Computed values

Cd₅SeS₄ (R3m, no. 160) | r2SCAN+rVV10 | magnetic moment: 0.00 μB/formula unit